Calculated properties

compound, space group, method, remark, Wiedemann–Franz electronic thermal conductivity at 300 K [W/(m K)], Pugh's ductility index (B/G), longitudinal speed of sound [km/s], transverse sound velocity [km/s], mean acoustic wave velocity [km/s], Debye temperature [K], minimum phonon thermal conductivity [W/(m K)]
La2IrIn8, P4/mmm, r2SCAN meta-GGA, "metallic, and in good metals electrons carry most of the heat", 33, 1.79, 3.76, 2.13, 2.37, 240, 0.52